orthorhombic MgCuO2 (Cmme, No. 67)
functional: LDA
average DOS within approximately ±0.4 eV of the Fermi level: 0.261 states/eV per atom

Pd2In3 (P-3m1)
functional: EV93
average DOS within approximately ±0.4 eV of the Fermi level: 0.281 states/eV per atom

Y5Ir2Pb (Fmmm), Sc substituting for Y (3-fold site), 1 in 20
functional: r2SCAN
average DOS within approximately ±0.4 eV of the Fermi level: 0.882 states/eV per atom

tetragonal Pd12In3Sn (P4/mmm, No. 123), In-site Zn (site 1 of 2), 1 of 6 replaced
functional: r2SCAN+SOC
average DOS within approximately ±0.4 eV of the Fermi level: 0.688 states/eV per atom